melt-quenched amorphous titanium hafnium lutetium oxide (Hf/(Ti+Hf+Lu) = 0.24, Lu/(Ti+Hf+Lu) = 0.14) by r2SCAN+rVV10 (remark: a learned potential made the glass) -> harmonic heat capacity at 100 K 0.161 J/(g K), harmonic heat capacity at 150 K 0.254 J/(g K), harmonic heat capacity at 200 K 0.328 J/(g K), harmonic heat capacity at 250 K 0.383 J/(g K), harmonic heat capacity at room temperature 0.424 J/(g K), harmonic heat capacity at 400 K 0.476 J/(g K)
trigonal RbCdSbBr6 (P312) by HSE06 hybrid DFT -> calculated E_gap 3.69 eV
ScNiIrGa (I-4m2) by r2SCAN meta-GGA -> electronic density of states at the Fermi level N(EF) 0.31 per eV per atom
monoclinic SnSi2Ge2O9 (C2) by vdW-DF3-opt2 (remark: doubtful) -> electron band mass 2.02 m₀